## USbBi (space group No. 129)
PBEsol results
magnetic moment: 0.00 μB per formula unit

## Sr3Ta4O13 (space group P21)
r2SCAN+rVV10 results
magnetic moment: 0.00 μB per formula unit

## ErPdAl2 (space group Cmcm)
PBE results
remark: 4f moments left out
magnetic moment: 0.00 μB per formula unit

## Cd2SeS (space group P-4m2)
HSE06 results
magnetic moment: 0.00 μB per formula unit

## BiRuO3 (space group R3m)
HSE06 results
remark: another spin order may be lower
magnetic moment: 1.0 μB per formula unit

## Zn₂MnBa₂Sb₂O₂ (space group No. 139)
r2SCAN+SOC results
remark: other calculations of this phase find no net moment
magnetic moment: 4.91 μB per formula unit

## TiN (space group P-6m2)
HSE06 results
remark: another spin order may be lower
magnetic moment: 0.93 μB per formula unit

## NiVBaAs₂ (space group No. 119)
HSE06 results
remark: doubtful; another spin order may be lower
magnetic moment: 1.02 μB per formula unit